First-principles data

Tl2SrPu3O12 [P-1]
functional: r²SCAN+U
magnetization: 0.077 T

Li$_{4}$Ni$_{5}$Co$_{3}$O$_{16}$ [Cm]
functional: r²SCAN+U
magnetization: 0.046 T

YSc$_{4}$Hf [Amm2]
functional: r2SCAN
magnetization: 0.14 T
spin polarization ratio at the Fermi level: -5 %

Ba$_{2}$ZnPuS$_{5}$ [Cmc2$_{1}$]
functional: r²SCAN+rVV10
magnetization: 0.20 T